First-principles data

crystal & symmetry & system & theory & remark & result \\
\hline
Ba2Pd6GaSb & R-3m & - & DFT (r2SCAN) & - & atomic volume 23.4 Å³ per atom \\
SrNiCu2 & R3m & - & PET-OMat-S (machine-learned potential) & - & B0 60 GPa \\
4H-SnS2 & P63mc & - & r²SCAN + SOC & - & undoped electrical conductivity over relaxation time at 900 K 0.0013 ×10¹⁸ per Ω m s \\
La4NiIn & #15 & - & DFT (r2SCAN) & - & mean net atomic charge of La from Bader analysis 0.76 e; mean net atomic charge of Ni from Bader analysis -1.37 e; mean net atomic charge of In from Bader analysis -1.65 e \\
Ta2NbCo9 & #166 & - & r²SCAN + SOC & - & spin contribution to the magnetization 0.46 T \\
Ca6PtAg5 & #65 & - & DFT (r2SCAN) & - & hyperbolic spectral bandwidth Δ(ħω) 0.00 eV; mean imaginary dielectric constant ε₂ due to interband transitions at wavelengths of 800 to 2500 nm 9.9 \\
MgNi4Rh & F-43m & - & DFT (r2SCAN) & - & ΔHf -0.04 eV/atom \\
Hf3P4 & C2/m & - & r²SCAN+rVV10 & - & ΔHf -1.02 eV/atom \\
FeTi5N6 & C2/m & - & r²SCAN + SOC & - & magnetocrystalline anisotropy coefficient 0.042 MJ/m³; magneto-crystalline anisotropy energy E_MCA 0.030 meV per magnetic atom; magnetocrystalline anisotropy field μ₀H_A 0.25 T; magnetic hardness parameter √(K/(μ₀M_s²)) 0.54; theoretical maximum energy product 36 kJ/m³; spin contribution to the magnetization 0.43 T \\
AsP3S6 & #7 & - & HSE06+D3 & - & calculated minimum direct band gap 3.01 eV; calculated E_gap with SO coupling 2.92 eV; calculated density 2.81 g/cm³; formation energy with respect to competing phases 30 meV atom⁻¹ \\
NaScTe2 & P-3m1 & - & DFT (PBEsol) & doubtful & total (electronic + ionic) dielectric constant 20.0 \\
PdPt9Sn2 & #123 & - & DFT (r2SCAN) & - & L* 83; CIELAB a* -1; CIELAB b* 5; metric chroma C*ab 5 \\
stannite Ag2CdGeSe4 & #121 & - & r²SCAN+rVV10 & - & modulus of rigidity (G) 12 GPa; elastic modulus 34 GPa \\
calcium fluoride & #225 & calcium-site yttrium neighboring the calcium vacancy (YCa–VCa) & DFT (r2SCAN) & the host may rearrange around Y_Ca–v_Ca(+1) & charge-state transition level (0/+) referenced to the VBM 0.15 eV \\
Ba2Ag7Zn & #115 & - & DFT (r2SCAN) & - & ε″ (interband, 3 eV) 3.6; ε″ (interband, 5 eV) 4.3 \\
lithium orthoniobate & #139 & +1.5% (110) biaxial strain & DFT (r2SCAN) & - & min. optical phonon freq. at Γ (imag. as negative) -171.6 cm⁻¹; direction-averaged optical dielectric constant 4.484; zero-frequency electronic refractive index (directional average) 2.118 \\
MnCoPdAl & #216 & - & DFT (r2SCAN) & - & DOS at EF 0.23 per eV per atom \\
monoclinic NdS2(100) on a cubic CrN(100) substrate & - & - & r²SCAN+rVV10 & - & work of separation W_sep 0.89 J/m^2; shortest film–substrate distance 2.49 Å; interface dipole (ID) 0.46 eV \\
Sr3Ta4O12F2 & #166 & - & DFT (r2SCAN) & - & calculated lowest direct bandgap including spin-orbit interaction 4.01 eV \\
CsAgTeS3 & #14 & at 300 kelvin & r²SCAN+rVV10 & - & phonon frequency below which 50% of the heat is carried 23 cm⁻¹; phonon frequency below which 90% of the heat is carried 65 cm⁻¹ \\
Hf2Nb9Tc & #123 & - & PBEsol with the coupling to phonons & - & γ 82.15 mJ/(mol K²) \\
Zn2PdO4 & #74 & - & r²SCAN + SOC & The undoped crystal's own electrons and holes change the coefficient by 10 μV/K or more up to 10¹⁸ per cm³ at 300 K, up to 10²⁰ at 600 K and up to 10²⁰ at 900 K, and the second set's often at heavier doping and lower temperature too. Those values, of which some even have their sign reversed, hang on the gap, and on giving electrons and holes the same relaxation time. r2SCAN usually makes a gap too narrow. HSE06 gives these bands a gap of 1.53 eV & Sc (undoped, 300 K) -377 μV/K; Sc (undoped, 600 K) -234 μV/K; Sc (undoped, 900 K) -179 μV/K \\
Sr2CoN2 & #139 & - & DFT (r2SCAN) & - & calculated minimum direct band gap 0.78 eV \\
Sc3SnTe2 & #71 & - & r²SCAN+rVV10 & - & calculated density 5.57 g/cm³; formation energy with respect to competing phases 26 meV atom⁻¹; cohesive energy (E_coh) 4.68 eV/atom; D(EF) 0.39 per eV per atom \\